DFT results

At the r2SCAN+rVV10 with HSE06 band edges level, Br on Te's site in Ga2Te5 [I4/m] (site 8h at 0.19 0.33 0, in the growth that favours it most) (remark: further charges may be stable) shows a defect formation energy of the +1 charge state for EF at the valence band edge of 0.08 eV and a defect formation energy of the 0 charge state for EF at the valence band edge of 1.32 eV.
At the r2SCAN+rVV10 with HSE06 band edges level, Cu on Nb's site in sulvanite Cu3NbTe4 [P-43m] (in the growth that favours it most) shows a defect formation energy of the -3 charge state for EF at the valence band edge of 4.66 eV and a defect formation energy of the -4 charge state for EF at the valence band edge of 6.56 eV.
At the r2SCAN with HSE06 band edges level, Na_Lu in orthorhombic Na2LuMoO4(PO4) [Ibca] (in the growth that favours it most) (remark: further charges may be stable) shows a defect formation energy of the -1 charge state for EF at the valence band edge of 4.19 eV and a defect formation energy of the -2 charge state for EF at the valence band edge of 6.52 eV.
According to r2SCAN with HSE06 band edges, N_C in monoclinic Ho2Si4CN6 [P2_1/c] (in the growth that favours it most) has a defect formation energy of the +1 charge state for EF at the valence band edge of -2.33 eV and a defect formation energy of the -1 charge state for EF at the valence band edge of 5.42 eV.
According to r2SCAN with HSE06 band edges, interstitial H in w-BN [P63mc] (in the growth that favours it most) (remark: further charges may be stable) has a defect formation energy of the +1 charge state for EF at the valence band edge of 2.31 eV, a defect formation energy of the 0 charge state for EF at the valence band edge of 6.02 eV and a defect formation energy of the -1 charge state for EF at the valence band edge of 9.72 eV.
At the r2SCAN with HSE06 band edges level, Er_K in rhombohedral K4Er3ScO8 [R-3m] (site 3a at 0 0 0, in the growth that favours it most) (remark: further charges may be stable) shows a defect formation energy of the +2 charge state for EF at the valence band edge of -5.29 eV and a defect formation energy of the +1 charge state for EF at the valence band edge of -0.94 eV.
According to r2SCAN with HSE06 band edges, N on S's site in Cu2S [P43212] (in the growth that favours it most) has a defect formation energy of the 0 charge state for EF at the valence band edge of 3.90 eV and a defect formation energy of the -1 charge state for EF at the valence band edge of 3.99 eV.
According to r2SCAN with HSE06 band edges, O_F in PbFCl-type NdSF (in the growth that favours it most) has a defect formation energy of the -1 charge state for EF at the valence band edge of 1.32 eV.
According to r2SCAN with HSE06 band edges, In_Cd in orthorhombic Cu2CdSiTe2S2 [Fmm2] (in the growth that favours it most) has a defect formation energy of the +1 charge state for EF at the valence band edge of 0.09 eV, a defect formation energy of the 0 charge state for EF at the valence band edge of 0.83 eV and a defect formation energy of the -1 charge state for EF at the valence band edge of 1.70 eV.
At the r2SCAN with HSE06 band edges level, Sr_i in scheelite strontium tungsten oxide (in the growth that favours it most) (remark: further charges may be stable) shows a defect formation energy of the +2 charge state for EF at the valence band edge of -3.29 eV, a defect formation energy of the +1 charge state for EF at the valence band edge of 0.76 eV and a defect formation energy of the 0 charge state for EF at the valence band edge of 5.58 eV.
According to r2SCAN with HSE06 band edges, Mg on Lu's site in Lu3B5O12 [Pmna] (site 8i at 0.14 0.0 0.31, in the growth that favours it most) (remark: further charges may be stable) has a defect formation energy of the 0 charge state for EF at the valence band edge of 1.34 eV and a defect formation energy of the -1 charge state for EF at the valence band edge of 2.72 eV.
At the r2SCAN+rVV10 with HSE06 band edges level, F on Te's site in MgCdTe2 [Pmc21] (site 2a at 0 0.16 0.63, in the growth that favours it most) shows a defect formation energy of the +1 charge state for EF at the valence band edge of 0.44 eV, a defect formation energy of the 0 charge state for EF at the valence band edge of 2.40 eV, a defect formation energy of the -1 charge state for EF at the valence band edge of 3.53 eV and a defect formation energy of the -2 charge state for EF at the valence band edge of 6.53 eV.
At the r2SCAN with HSE06 band edges level, F on O's site in Pb2B2O5 [P1] (site 1a at 0.9 0.43 0.41, in the growth that favours it most) (remark: further charges may be stable) shows a defect formation energy of the +1 charge state for EF at the valence band edge of -2.10 eV and a defect formation energy of the -1 charge state for EF at the valence band edge of 4.04 eV.
According to r2SCAN+rVV10 with HSE06 band edges, Co_Sb in monoclinic BaSb2Se4 [P2_1/c] (site 4e at 0.4 0.03 0.59, in the growth that favours it most) has a defect formation energy of the +2 charge state for EF at the valence band edge of 1.17 eV, a defect formation energy of the +1 charge state for EF at the valence band edge of 0.69 eV, a defect formation energy of the 0 charge state for EF at the valence band edge of 0.80 eV, a defect formation energy of the -1 charge state for EF at the valence band edge of 1.13 eV and a defect formation energy of the -2 charge state for EF at the valence band edge of 2.59 eV.
At the r2SCAN with HSE06 band edges level, Se_As in monoclinic RhSbAs [P2_1/c] (in the growth that favours it most) (remark: further charges may be stable) shows a defect formation energy of the +1 charge state for EF at the valence band edge of -0.07 eV and a defect formation energy of the 0 charge state for EF at the valence band edge of 0.51 eV.
According to r2SCAN with HSE06 band edges, K on Na's site in K2Na4Be2O5 [P42/mnm] (site 4d at 0 0.5 0.25, in the growth that favours it most) has a defect formation energy of the 0 charge state for EF at the valence band edge of 0.26 eV.
According to r2SCAN with HSE06 band edges, Ca_Cu in tetragonal CuPN2 [I-42d] (in equilibrium with the phases into which the crystal would decompose) has a defect formation energy of the +1 charge state for EF at the valence band edge of 1.43 eV, a defect formation energy of the 0 charge state for EF at the valence band edge of 4.66 eV and a defect formation energy of the -1 charge state for EF at the valence band edge of 8.48 eV.
According to r2SCAN with HSE06 band edges, Mg_Cu in hexagonal Y3CuGeS7 [P6_3] (in the growth that favours it most) has a defect formation energy of the +1 charge state for EF at the valence band edge of -0.45 eV and a defect formation energy of the -1 charge state for EF at the valence band edge of 4.52 eV.
At the r2SCAN+rVV10 with HSE06 band edges level, Se_i in orthorhombic Cd4TeSe3 [Pmm2] (in the growth that favours it most) (remark: further charges may be stable) shows a defect formation energy of the +2 charge state for EF at the valence band edge of 1.32 eV, a defect formation energy of the +1 charge state for EF at the valence band edge of 1.65 eV, a defect formation energy of the 0 charge state for EF at the valence band edge of 1.94 eV and a defect formation energy of the -1 charge state for EF at the valence band edge of 4.08 eV.
At the r2SCAN with HSE06 band edges level, Sb on Ge's site in GeSi3 [P-4m2] (in the growth that favours it most) (remark: further charges may be stable) shows a defect formation energy of the +1 charge state for EF at the valence band edge of 0.21 eV and a defect formation energy of the 0 charge state for EF at the valence band edge of 1.11 eV.
At the r2SCAN with HSE06 band edges level, Zn_V in brannerite-type zinc metavanadate (in the growth that favours it most) shows a defect formation energy of the 0 charge state for EF at the valence band edge of 4.31 eV, a defect formation energy of the -2 charge state for EF at the valence band edge of 8.45 eV and a defect formation energy of the -3 charge state for EF at the valence band edge of 10.59 eV.
According to r2SCAN with HSE06 band edges, interstitial Hf in Hf2ON2 [I4/mmm] (in the growth that favours it most) (remark: further charges may be stable) has a defect formation energy of the +4 charge state for EF at the valence band edge of -1.83 eV, a defect formation energy of the +3 charge state for EF at the valence band edge of -1.46 eV, a defect formation energy of the +2 charge state for EF at the valence band edge of 0.02 eV, a defect formation energy of the +1 charge state for EF at the valence band edge of 2.90 eV and a defect formation energy of the 0 charge state for EF at the valence band edge of 5.88 eV.
At the r2SCAN with HSE06 band edges level, interstitial H in MgPdPt2O6 [Cmmm] (in equilibrium with the phases into which the crystal would decompose) (remark: further charges may be stable) shows a defect formation energy of the +1 charge state for EF at the valence band edge of 0.47 eV.
According to r2SCAN with HSE06 band edges, P_S in orthorhombic yttrium sesquisulfide (Y2S3) [Pnma] (site 4c at 0.12 0.25 0.94, in the growth that favours it most) (remark: further charges may be stable) has a defect formation energy of the +3 charge state for EF at the valence band edge of -1.00 eV, a defect formation energy of the +2 charge state for EF at the valence band edge of -0.20 eV, a defect formation energy of the +1 charge state for EF at the valence band edge of 0.01 eV and a defect formation energy of the -1 charge state for EF at the valence band edge of 2.39 eV.
At the r2SCAN+rVV10 with HSE06 band edges level, Li_Mg in tetragonal K2Mg2AsP [P4mm] (in the growth that favours it most) (remark: further charges may be stable) shows a defect formation energy of the +1 charge state for EF at the valence band edge of 1.74 eV, a defect formation energy of the 0 charge state for EF at the valence band edge of 0.83 eV and a defect formation energy of the -1 charge state for EF at the valence band edge of 1.08 eV.
According to r2SCAN with HSE06 band edges, V_Ta in monoclinic lanthanum orthotantalate (in the growth that favours it most) (remark: further charges may be stable) has a defect formation energy of the -5 charge state for EF at the valence band edge of 16.62 eV.
According to r2SCAN with HSE06 band edges, Cl_O in monoclinic AlV3O9 [C2/c] (site 8f at 0.17 0.04 0.85, in the growth that favours it most) (remark: further charges may be stable) has a defect formation energy of the +1 charge state for EF at the valence band edge of -1.34 eV and a defect formation energy of the 0 charge state for EF at the valence band edge of 1.30 eV.
At the r2SCAN with HSE06 band edges level, Te_i in rhombohedral magnesium orthotellurate (Mg3TeO6) [R-3] (in the growth that favours it most) (remark: further charges may be stable) shows a defect formation energy of the +5 charge state for EF at the valence band edge of -3.12 eV, a defect formation energy of the +4 charge state for EF at the valence band edge of -3.52 eV, a defect formation energy of the +3 charge state for EF at the valence band edge of -0.67 eV and a defect formation energy of the +2 charge state for EF at the valence band edge of 2.37 eV.
At the r2SCAN+rVV10 with HSE06 band edges level, P_S in orthorhombic Ba3ThSe5S2 [Imm2] (in the growth that favours it most) shows a defect formation energy of the +3 charge state for EF at the valence band edge of 0.93 eV, a defect formation energy of the +2 charge state for EF at the valence band edge of 1.38 eV, a defect formation energy of the +1 charge state for EF at the valence band edge of 1.62 eV, a defect formation energy of the 0 charge state for EF at the valence band edge of 2.27 eV and a defect formation energy of the -1 charge state for EF at the valence band edge of 3.44 eV.
At the r2SCAN with HSE06 band edges level, Mg_Si in alpha-trisilicon tetranitride (site 6c at 0.09 0.83 0.29, in the growth that favours it most) (remark: further charges may be stable) shows a defect formation energy of the -1 charge state for EF at the valence band edge of 6.17 eV and a defect formation energy of the -2 charge state for EF at the valence band edge of 8.08 eV.
At the r2SCAN with HSE06 band edges level, La vacancy in La2Pd2O5 [P42/m] (in the growth that favours it most) (remark: further charges may be stable) shows a defect formation energy of the -2 charge state for EF at the valence band edge of 5.77 eV and a defect formation energy of the -3 charge state for EF at the valence band edge of 6.83 eV.
At the r2SCAN with HSE06 band edges level, V_Al in tetragonal Cu2GaAlSe4 [I-42m] (in the growth that favours it most) shows a defect formation energy of the -3 charge state for EF at the valence band edge of 3.66 eV.